Calculated properties

r2SCAN+U predicts that Mn3Ag4O8 (R32, no. 155) has an other spins edge below the valence band top of 0.29 eV and an other spins edge above the conduction band bottom of 0.79 eV. PBEsol+DMFT predicts that Ta14WMo (P4/mmm) has a largest lasting moment of a d shell in the paramagnet of 0.083 μB and a largest instantaneous moment of a d shell of 1.739 μB.